Simulation summary

Crystal, Symmetry, Case, experiment, Functional, Electronic specific heat coefficient Cel/T [mJ/(mol K²)]
NiCu₂Ru₆, Immm, -, -, PBEsol+DMFT, 21.429
Pt₂PdGe, Fmmm, -, -, PBEsol+DMFT, 1.556
Ta₂Cr, I4/mmm, -, -, PBEsol+DMFT, 9.768
Fe₂Mn, C2/m, [010] axis strained uniaxially by +1.5%, -, PBEsol+DMFT, 26.229
niobium(IV) oxide (NbO2), P2₁/c, "(001) face, t_film = 7.6 Å", -, PBEsol+DMFT, 5.352
columbium (Nb), -, (110) plane strained biaxially by -1.6%, "unstrained Nb (Im-3m): Sommerfeld coefficient 7.8 mJ/(mol K²) (normal state, critically selected value, low-temperature calorimetry)", PBEsol+DMFT, 4.040
ZrNb, P4/nmm, -, "Nb0.5Zr0.5 (alloy, bcc, Im-3m): Sommerfeld coefficient 8.3 mJ/(mol K²)", PBEsol+DMFT, 7.710
TiIrRhGa, I-4m2, -, -, PBEsol+DMFT, 2.648
titanium(IV) carbide (TiC), P6₃/mmc, under an applied pressure of 6 GPa, "TiC (B1 (NaCl type), Fm-3m) at ambient pressure: Sommerfeld coefficient 0.51 mJ/(mol K²)", PBEsol+DMFT, 1.352
NiPS, P3m1, -, -, PBEsol+DMFT, 2.580
Hf₂RhAu₃, P4mm, -, -, PBEsol+DMFT, 6.828
ReMn₂Ga, Fm-3m, -, -, PBEsol+DMFT, 7.248
TiAgCu4, F-43m, -, -, PBEsol+DMFT, 15.156
ZrNi2Cu3, P6/mmm, -, -, PBEsol+DMFT, 8.538
VCr₂AlB₄, Pmmm, -, -, PBEsol+DMFT, 9.384
Ti2Cu2GeSiSb2, P-4m2, -, -, PBEsol+DMFT, 6.312
TaVSn₂, I4mm, under an applied pressure of 3 GPa, -, PBEsol+DMFT, 9.880
hexagonal Ni₂In, P6₃/mmc, -, -, PBEsol+DMFT, 5.820
TmFe₂Si₂, I4/mmm, -, -, PBEsol+DMFT, 17.595
Y₂CoPtC, P4/mmm, -, -, PBEsol+DMFT, 7.080
AuNi, Pm-3m, -, -, PBEsol+DMFT, 14.604
ZrNiGa, P63/mmc, -, -, PBEsol+DMFT, 8.094
V₂CN, P3m1, -, -, PBEsol+DMFT, 9.060
Ti₂ZrVGe₂, P-4m2, -, -, PBEsol+DMFT, 18.456